DFT results

1. DyPd15Sn4 in P4/mmm: r²SCAN (remark: 4f moments left out) net magnetic moment μ 0.00 μ_B/atom
2. Pd15AlSn4 in P4/mmm, 119Sn Mössbauer spectrum: r²SCAN average isomer shift relative to CaSnO3 or SnO2 1.70 mm/s
3. monoclinic Ge5C7 in No. 8: r²SCAN lattice constant a 10.44 Å, unit-cell parameter b 3.001 Å, lattice constant c 9.319 Å, density 5.540 g/cm3, average nearest-neighbor distance 1.777 Å, angle β between the conventional lattice vectors a and c 113.3 °
4. tetragonal AgAlTe2 in No. 122: r2SCAN+rVV10 splitting of the top two valence bands 0.12 eV
5. tetragonal La4Cu3Sb8 in No. 115: r2SCAN+rVV10 V/N 26.1 Å³ per atom
6. rhombohedral ordered In0.2Al0.8P0.8As0.2 in No. 160, neutral vacancy on the As sublattice, supercell size: 40 atoms: r2SCAN+D3(BJ)-ATM (remark: doubtful: the moment doesn't fit the electron count, so bands are partly filled on this k-mesh) total magnetization of the cell 0.778 μB, largest single-site spin moment (m_max) 0.077 μB
7. monoclinic K2Dy2PaS6 in No. 12: r2SCAN+rVV10 electron m* at 11° relative to [10−1] 1.2 m₀, electron effective mass along b 1.4 m₀, electron m* at 4° relative to [101] 1.4 m₀
8. rhombohedral NaTiSe2 in No. 166: r²SCAN absorptive part of the interband relative permittivity at 0.5 eV 22, absorptive part of the interband relative permittivity at 0.75 eV 7.4, absorptive part of the interband relative permittivity at 1 eV 1.9, absorptive part of the interband relative permittivity at 1.25 eV 0.98, absorptive part of the interband relative permittivity at 1.5 eV 0.65, absorptive part of the interband relative permittivity at 2 eV 0.83
9. Cmce Ta3I7(001) on R-3m BaTiF6(10-10): r2SCAN+rVV10 interfacial work of separation 0.15 J/m², shortest interatomic distance across the interface 3.03 Å, interfacial dipole -0.16 eV
10. orthorhombic BaAg2GeSe4 in No. 23: r2SCAN+rVV10 avg. Bader charge (Ag) 0.29 e, avg. Bader charge (Ba) 1.49 e, avg. Bader charge (Ge) 1.04 e, avg. Bader charge (Se) -0.78 e
11. tetragonal La3MgIn12 in No. 123: r²SCAN reflectivity for light of wavelength 450 nm 73 %, reflectivity for light of wavelength 550 nm 75 %, reflectivity for light of wavelength 633 nm 76 %, reflectivity for light of wavelength 650 nm 76 %
12. amorphous Si65P27Mg8 oxide: r2SCAN+rVV10 (remark: a learned potential made the glass) density 2.330 g/cm3, modulus of elasticity in tension 61.984 GPa, mean cationic coordination number ⟨CN⟩ 4.052, avg. bond length 1.631 Å, formation energy E_f -2.761 eV per atom
13. monoclinic CsLiSi2O5 in No. 4: r²SCAN convex hull distance ΔE_hull 0.0 meV atom⁻¹, cohesive energy (E_coh) 5.67 eV per atom, density 3.56 g/cm3
14. trigonal WCrAl in No. 156: r²SCAN lightness (L*) 81, CIE 1976 a* coordinate -2, CIELAB b* 1, CIELAB chroma C* 2
15. monoclinic La2AgIn2 in No. 12: r²SCAN (remark: metallic, and in good metals electrons carry most of the heat) ratio of bulk to shear moduli (K/G) 2.28, longitudinal speed of sound 3.49 km s⁻¹, shear wave velocity 1.84 km s⁻¹, mean sound velocity vm 2.05 km s⁻¹, θD 199 K, minimum lattice thermal conductivity 0.42 W/(m·K)
16. monoclinic ordered In0.75Ga0.25P0.5Sb0.5 in No. 6, neutral vacancy on the Sb sublattice (next to 1 Ga and 3 In), 32-atom host supercell, chemical potentials taken from the elemental phases: HSE (remark: doubtful: it includes the strain energy of another functional's geometry) energy of formation 1.32 eV
17. trigonal InAl5N6 in No. 156, biaxial ε∥ = -1%, (0001) plane: PET-MAD-S 1.6 (machine-learned potential) V/N 11.1 Å³ per atom
18. Ti8Pt3Ag in P4/mmm: r²SCAN Ti 3d projected DOS at the Fermi level (states/eV per Ti atom) 0.53, Pt 5d projected DOS at the Fermi level (states/eV per Pt atom) 0.23, Ag 4d projected DOS at the Fermi level (states/eV per Ag atom) 0.059
19. triclinic Rb2Ti4H3F21 in No. 2: r²SCAN ratio of bulk to shear moduli (K/G) 1.83, longitudinal speed of sound 2.73 km s⁻¹, shear wave velocity 1.54 km s⁻¹, mean sound velocity vm 1.71 km s⁻¹, θD 207 K, minimum lattice thermal conductivity 0.53 W/(m·K)
20. monoclinic Sr2V3O8(110) slab in No. 12, terminated by O over O and SrV: r2SCAN+U offset of occupied surface levels above the VB edge 0.59 eV, scalar surface stress ½ Tr f (positive if tensile) 0.9 N/m
21. hexagonal Mn2Os3C in No. 187: r²SCAN net magnetic moment μ 0.00 μ_B/atom
22. CaPrCdSbO6 in Pc: HSE (remark: 4f levels left out) calculated lowest direct bandgap 4.03 eV, bandgap calculated with spin–orbit coupling (SOC) 4.02 eV
23. 3C-SiC in No. 216, vacancy on the C sublattice adjacent to H at an interstitial site: HSE (remark: the atom fills the vacancy) metastable E(+3/+2) - E_VBM 0.99 eV, metastable E_CBM - E(+3/+2) 1.23 eV
24. tetragonal SrCdTc2O8 in No. 82: r²SCAN mean Bader atomic volume of strontium 15.5 Å3, mean Bader atomic volume of cadmium 14.5 Å3, mean Bader atomic volume of technetium 10.7 Å3, mean Bader atomic volume of oxygen 13.8 Å3